We ran r²SCAN with spin–orbit coupling on free holes in GeIn7IrO8 (space group F-43m, cubic) (remark: The undoped crystal's own electrons and holes change the coefficient by 10 μV/K or more up to 10¹⁸ per cm³ at 600 K and up to 10²⁰ at 900 K, and the second set's often at heavier doping and lower temperature too. Those values, of which some even have their sign reversed, hang on the gap, and on giving electrons and holes the same relaxation time. r2SCAN usually makes a gap too narrow. HSE06 gives these bands a gap of 1.29 eV; The holes are so heavy that they may hop rather than move in bands, which the calculation assumes) and found that its maximum S²σ/τ at 300 K is 14 ×10¹⁰ W/(m K² s), its maximum S²σ/τ at 600 K is 14 ×10¹⁰ W/(m K² s) and its maximum S²σ/τ at 900 K is 13 ×10¹⁰ W/(m K² s). When conduction electrons in CN2O2Sm2 (space group P-3m1, trigonal) is calculated with HSE, the (PF/τ)_max (300 K, abs(S) ≥ 100 μV/K) is 4.4 ×10¹⁰ W/(m K² s). We ran r²SCAN with spin–orbit coupling on electrons in PdPtS2 (space group Pmmm) (remark: The undoped crystal's own electrons and holes change the coefficient by 10 μV/K or more up to 10¹⁹ per cm³ at 300 K, up to 10²⁰ at 600 K and up to 10²⁰ at 900 K, and the second set's often at heavier doping and lower temperature too. Those values, of which some even have their sign reversed, hang on the gap, and on giving electrons and holes the same relaxation time. r2SCAN usually makes a gap too narrow. HSE06 gives these bands a gap of 0.96 eV) and found that its maximum S²σ/τ at 300 K is 7.3 ×10¹⁰ W/(m K² s), its maximum S²σ/τ at 600 K is 23 ×10¹⁰ W/(m K² s) and its maximum S²σ/τ at 900 K is 42 ×10¹⁰ W/(m K² s). When conduction electrons in δ′-O3SiSr is calculated with r²SCAN with spin–orbit coupling, the maximum S²σ/τ at 300 K is 2.7 ×10¹⁰ W/(m K² s), the maximum S²σ/τ at 600 K is 7.8 ×10¹⁰ W/(m K² s) and the maximum S²σ/τ at 900 K is 14 ×10¹⁰ W/(m K² s). When free holes in CuInSe3Zr (space group Cmcm, orthorhombic) is calculated with r²SCAN with spin–orbit coupling (remark: The undoped crystal's own electrons and holes change the coefficient by 10 μV/K or more up to 10¹⁹ per cm³ at 600 K and up to 10²⁰ at 900 K, and the second set's often at heavier doping and lower temperature too. Those values hang on the gap, and on giving electrons and holes the same relaxation time. r2SCAN usually makes a gap too narrow. HSE06 gives these bands a gap of 0.78 eV), the (PF/τ)_max (300 K, abs(S) ≥ 100 μV/K) is 8.5 ×10¹⁰ W/(m K² s). When conduction electrons in AlCdCuTe3 (space group Cm, monoclinic) is calculated with r²SCAN with spin–orbit coupling, the maximum S²σ/τ at 300 K is 10 ×10¹⁰ W/(m K² s), the maximum S²σ/τ at 600 K is 28 ×10¹⁰ W/(m K² s) and the maximum S²σ/τ at 900 K is 47 ×10¹⁰ W/(m K² s). When conduction electrons in AuO3Sb (space group C2/m, monoclinic) is calculated with HSE06 with spin–orbit coupling, the maximum S²σ/τ at 300 K is 2.7 ×10¹⁰ W/(m K² s), the maximum S²σ/τ at 600 K is 7.8 ×10¹⁰ W/(m K² s) and the maximum S²σ/τ at 900 K is 14 ×10¹⁰ W/(m K² s). When free holes in Cu2GeS2Te2Zn (space group C2, monoclinic) is calculated with r²SCAN with spin–orbit coupling (remark: The undoped crystal's own electrons and holes change the coefficient by 10 μV/K or more up to 10¹⁹ per cm³ at 600 K and up to 10²⁰ at 900 K, and the second set's often at heavier doping and lower temperature too. Those values, of which some even have their sign reversed, hang on the gap, and on giving electrons and holes the same relaxation time. r2SCAN usually makes a gap too narrow. HSE06 gives these bands a gap of 0.93 eV), the maximum S²σ/τ at 300 K is 13 ×10¹⁰ W/(m K² s), the maximum S²σ/τ at 600 K is 41 ×10¹⁰ W/(m K² s) and the maximum S²σ/τ at 900 K is 67 ×10¹⁰ W/(m K² s). We ran r²SCAN with spin–orbit coupling on electrons in KHgSb (space group P63/mmc) (remark: The undoped crystal's own electrons and holes change the coefficient by 10 μV/K or more up to 10¹⁸ per cm³ at 300 K, up to 10¹⁹ at 600 K and up to 10¹⁹ at 900 K, and the second set's often at heavier doping and lower temperature too. Those values hang on the gap, and on giving electrons and holes the same relaxation time. r2SCAN usually makes a gap too narrow. HSE06 gives these bands a gap of 0.29 eV) and found that its maximum S²σ/τ at 300 K is 4.8 ×10¹⁰ W/(m K² s), its maximum S²σ/τ at 600 K is 14 ×10¹⁰ W/(m K² s) and its maximum S²σ/τ at 900 K is 22 ×10¹⁰ W/(m K² s). When electrons in K2GeSe3 (space group P-1) is calculated with r²SCAN with spin–orbit coupling, the maximum S²σ/τ at 300 K is 7.5 ×10¹⁰ W/(m K² s), the maximum S²σ/τ at 600 K is 14 ×10¹⁰ W/(m K² s) and the maximum S²σ/τ at 900 K is 16 ×10¹⁰ W/(m K² s). When conduction electrons in AsGa4P3 (space group P-43m, cubic) is calculated with HSE06 with spin–orbit coupling, the (PF/τ)_max (300 K, abs(S) ≥ 100 μV/K) is 2.1 ×10¹⁰ W/(m K² s). We ran r²SCAN with spin–orbit coupling on conduction electrons in brownmillerite Ba2In2O5 and found that its maximum S²σ/τ at 300 K is 2.2 ×10¹⁰ W/(m K² s), its maximum S²σ/τ at 600 K is 6.0 ×10¹⁰ W/(m K² s) and its maximum S²σ/τ at 900 K is 11 ×10¹⁰ W/(m K² s).